At the evGW@r2SCAN level, Cs4 Mg2 Si1 Sn1 (space group Amm2) shows a calculated band gap of 1.06 eV.
At the HSEsol+SOC level, the (112̄0) facet of S1 Sb1 Sc2 (space group R3̄m) (9.5 Å thick) shows a calculated band gap of 0.00 eV.
According to HISS+SOC, As1 Ba4 Bi1 O8 (space group Cmmm) (under uniaxial strain of +1.5% in the [100] direction) has a calculated band gap of 2.91 eV.
At the DFT (r2SCAN) level, GePS (space group Pnma) shows a calculated band gap of 0.96 eV.
According to DFT-PBEsol, C1 Mo1 N1 Ti1 (space group R3m) has a calculated band gap of 0.00 eV.
At the DD-r2SCANH with spin-orbit coupling level, Ba1 La2 O7 W1 (space group P2₁/c) shows a calculated band gap of 5.07 eV.
At the vdW-DF3-opt2 level, ordered Mg₀.₅Cd₀.₅Te (space group P4/mmm) shows a calculated band gap of 0.00 eV.
At the PBEsol0 level, Hf1 O8 Si1 Ti2 (space group Cmm2) (at 1.5 gigapascals) shows a calculated band gap of 4.12 eV.
According to TASK, Al1 B1 N2 (space group P4̄m2) has a calculated band gap of 4.22 eV.
According to hybrid DFT (HSE06), RbKZrF6 (space group P-31c) has a calculated band gap of 9.05 eV.
At the hybrid DFT (HSE06) level, Be2 I8 Mn1 (space group C2/m) shows a calculated band gap of 0.00 eV.
According to hybrid DFT (HSE06), α-SrCN₂ has a calculated band gap of 4.84 eV.
At the hybrid DFT (HSE06) level, the (112̄0) facet of Be1 Cd1 Hg1 S3 (space group P3m1) (7.8 Å thick) shows a calculated band gap of 2.58 eV.
According to r2SCAN+U, BaCoPaO5 (space group C2/c) has a calculated band gap of 1.67 eV.
At the DFT (r2SCAN) level, Mo2 Ti3 Zn1 (space group Cmmm) shows a calculated band gap of 0.00 eV.
At the hybrid DFT (HSE06) level, C₃₆H₃₄N₄O₄ (space group P1̄) shows a calculated band gap of 2.05 eV.
According to PBEsol0, Cl4 Hf1 (space group I4̄2m) (with the lattice vectors of TiCl₄) has a calculated band gap of 6.94 eV.
At the DFT (r2SCAN) level, H3 Rh1 Sm1 (space group Cmcm) (remark: 4f levels left out) shows a calculated band gap of 0.00 eV.
At the hybrid DFT (HSE06) level, N1 S3 Sb3 (space group P6₃/m) shows a calculated band gap of 1.27 eV.
At the DFT-PBEsol level, Ba1 Fe1 La2 (space group R3m) shows a calculated band gap of 0.00 eV.
At the hybrid DFT (HSE06) level, C₆H₈FeN₈O₂S₂ (space group C2/c) shows a calculated band gap of 3.13 eV.
According to hybrid DFT (HSE06), Hg1 La1 S1 Sb1 (space group R3̄m) (-3.6% (0001) biaxial strain) has a calculated band gap of 0.43 eV.
At the DFT-PBEsol level, the (110) surface of In3Ga2Te5 (space group I4/mmm) (12.1 Å film) shows a calculated band gap of 0.00 eV.
At the r2SCANh level, Cu2 Si1 Te3 (space group Cc) shows a calculated band gap of 0.94 eV.
At the DFT (r2SCAN) level, Sr5Al2Bi (space group I4/mcm) shows a calculated band gap of 0.00 eV.
At the HISS level, Al2 Ga1 Pt9 (space group P3̄m1) shows a calculated band gap of 0.00 eV.
At the DFT (r2SCAN) level, S1 Zn1 (space group P3m1) (+2.4% biaxial (0001) strain at constant perpendicular cell length) shows a calculated band gap of 2.49 eV. Experiment gives unstrained S1 Zn1 (phase not stated) a band gap of 3.54 eV (bulk).
According to DFT (LDA), Cu1 Ni1 Y1 (space group Pmma) (+2% (100) biaxial strain) has a calculated band gap of 0.00 eV.
According to hybrid DFT (HSE06), Mn1 S2 Zn1 (space group P3m1) has a calculated band gap of 3.29 eV.
According to evGW0@PBEsol, As1 S2 (space group C2/m) (under uniaxial strain of +1% in the [010] direction) has a calculated band gap of 1.42 eV.
At the MGGAC level, Ge1 Ir8 (space group I4/mmm) (+1% (110) biaxial strain) shows a calculated band gap of 0.00 eV.
At the hybrid DFT (HSE06) level, ZnBe3Te4 (space group I-42m) shows a calculated band gap of 2.73 eV.